K4Mo3O7(O2)4·2H2O [P-1] / r²SCAN / ΔHf: -1.58 eV atom⁻¹
Sr2MgCu2Zn [Ibam] / r²SCAN / interband ε2 at 3 eV: 5.5 / interband ε2 at 5 eV: 2.4
AuGeHo [P63mc] / r²SCAN / average Bader charge of Ho: 1.69 e / average Bader charge of Au: -1.20 e / average Bader charge of Ge: -0.49 e
C4H12CaO10 [P-1], free holes / r²SCAN + spin-orbit coupling (remark: The holes are so heavy that they may hop rather than move in bands, which the calculation assumes) / absolute Seebeck coefficient S(T = 600 K) at doping level N = 1e+18 cm⁻³: 738 uV/K / absolute Seebeck coefficient S(T = 600 K) at doping level N = 1e+19 cm⁻³: 540 uV/K / absolute Seebeck coefficient S(T = 600 K) at doping level N = 1e+20 cm⁻³: 341 uV/K / absolute Seebeck coefficient S(T = 600 K) at doping level N = 1e+21 cm⁻³: 137 uV/K
La2Rh3Sb4Zn [P-4m2] / r²SCAN / plasma frequency: 3.94 eV / Fermi-surface rms average of vF: 5.52 ×10⁵ m/s / product of electrical resistivity ρ and carrier mean free path λ: 18.8 ×10⁻¹⁶ Ω m² / ωp,min: 2.60 eV / maximum plasma frequency: 4.46 eV / product of bulk resistivity and mean free path (ρ0λ) along the optimal axis: 15.2 ×10⁻¹⁶ Ω m²
AgGa2O6Zr [P2/c] / r²SCAN / net magnetic moment μ: 0.00 Bohr magnetons per atom
film of fcc Co (111) on Cu (111) / r²SCAN+rVV10 / interfacial work of separation: 4.17 J m⁻² / shortest interatomic distance across the interface: 2.52 Å / work function difference (film minus the substrate): 0.169 eV
CaPb4S2Se3 [Cm] / r²SCAN+rVV10+SOC / energy of mixing ΔE_mix (reference states: CaPb4S5 and CaPb4Se5, both in space group I4/m): 6.595 meV per atom
Au2Si2Y [I4/mmm] / r²SCAN / bulk modulus K: 127 GPa
Cu4GeS4 [P21/c] / r²SCAN + spin-orbit coupling / VB spin splitting: 0.00 meV / α (VB spin splitting): 0.00 eV Å / spin splitting of the conduction band: 0.00 meV / SOC-induced spin-splitting parameter α (conduction band): 0.00 eV Å
Ru2Si, (010) thin film, around 8 angstroms thick, outermost ruthenium swapped out for tungsten / PBEsol / work function φ: 4.84 eV
KOH·H2O [P21/c] / r²SCAN / bulk modulus K: 28 GPa
Cd3Se4Zn [P-43m], Cd_Zn, in the growth environment that most promotes this defect / r²SCAN+rVV10 with HSE06 band edges / midgap formation energy: -0.03 eV
Ba2In2Pd [C2/m] / r²SCAN / bulk modulus K: 31 GPa
Pd8As2S [C2/m] / r²SCAN / 400–700 nm absorption cross section per volume of a sphere in water in the small-particle limit: 17 μm²/μm³ / 700–1350 nm absorption cross section per volume of a sphere in water in the small-particle limit: 5.6 μm²/μm³
Mn3Sn2Se2 [R-3m] / r²SCAN / ΔHf: -0.31 eV atom⁻¹